Computed values

* trigonal MoSi₄C₅ (P3m1): GFN1-xTB (tight binding) cell volume 118.5 Å³, number of formula units Z 1